Computed values

compound	symmetry	method	result
GaNO₄Sn	Pmn2₁	r2SCAN+rVV10	density 5.03 g/cc; formation energy ΔEcp relative to the most competing phases 52 meV/atom; E_coh 4.82 eV atom⁻¹
Pu-Cu-Hg compound PuCuHg	P4/mmm	r2SCAN	density 13.69 g/cc; formation energy ΔEcp relative to the most competing phases 185 meV/atom; E_coh 2.60 eV atom⁻¹; D(EF) 1.29 per eV per atom
Mg-Nb-Fe-Ir compound MgNbFeIr	F4̄3m	r2SCAN	density 10 g/cc